r2SCAN meta-GGA predicts that HfTa7Nb8C16 (P-1) has an energy of formation of -0.7 eV/atom.
r2SCAN with HSE06 band edges gives a Se_P center in monoclinic Ag₂P₃ (#12) (on the 8j site with fractional coordinates 0.17, 0.38, 0.68) a zero phonon line (hole capture at charge 0) of 0.81 eV, a relaxation energy (hole capture at charge 0) of 0.25 eV, a mean phonon energy (hole capture at charge 0) of 23 meV, a classical barrier to nonradiative capture (hole capture at charge 0) of 0.30 eV, an emission peak if radiative (hole capture at charge 0) of 0.55 eV and an emission width at 300 K (hole capture at charge 0) of 0.28 eV.
r2SCAN+D4 predicts that trigonal Rb₂LaAgI₆ (#164) has an energy of formation of -1.6 eV/atom.
PBEsol with spin–orbit coupling gives Hf₂AlN MAX phase a plasma energy of 4.1 eV, a root mean square Fermi speed of 0.54 ×10⁶ m/s, a coupling weighted logarithmic mean phonon energy of 23 meV, a coupling weighted root mean square phonon energy of 32 meV, a lambda times mean square phonon energy of 320 meV² and a phonon energy below which half of lambda lies of 21 meV.